DFT results

Crystal, Space group, Theory, Result
Rh6CuZn5, Immm, r²SCAN, energy above hull 30 meV/atom; cohesive energy 3.99 eV/atom; states at Fermi level 0.82 per eV per atom; unenhanced Sommerfeld coefficient 23.2 mJ/(mol K²); density 10.56 g/cm³
CoTa₈, #139, r²SCAN, energy above hull 53 meV/atom; cohesive energy 7.61 eV/atom; states at Fermi level 0.87 per eV per atom; unenhanced Sommerfeld coefficient 18.36 mJ/(mol K²); density 16.12 g/cm³; formation energy with spin-orbit coupling -0.016 eV/atom
BNZr₄, #74, "r2SCAN, harmonic, at constant volume", harmonic heat capacity at 298 K by r2SCAN 123.6 J/(mol K)
ScNi3As2, C2/m, "PET-OMat, by thermodynamic integration", melting point by a universal potential 1186 K; heat of fusion by a universal potential 98.4 kJ/mol; change of volume on melting by a universal potential 4.8 %
CaNiSi2, R-3m, r²SCAN, energy above hull 12 meV/atom; cohesive energy 4.62 eV/atom; states at Fermi level 0.27 per eV per atom; unenhanced Sommerfeld coefficient 2.60 mJ/(mol K²); density 3.70 g/cm³
Ca2Ir2ZnGe3, Cm, r²SCAN, energy above hull 109 meV/atom; cohesive energy 4.53 eV/atom; states at Fermi level 0.42 per eV per atom; unenhanced Sommerfeld coefficient 7.92 mJ/(mol K²); density 8.21 g/cm³; formation energy with spin-orbit coupling -0.579 eV/atom
MoS₂Te₂Zr, #156, PBEsol+DMFT, electronic heat capacity coefficient γ 5.928 mJ/(mol K²)
InIr₃La₆, #11, r²SCAN, energy above hull 15 meV/atom; cohesive energy 5.44 eV/atom; states at Fermi level 0.62 per eV per atom; unenhanced Sommerfeld coefficient 14.7 mJ/(mol K²); density 8.18 g/cm³; formation energy with spin-orbit coupling -0.681 eV/atom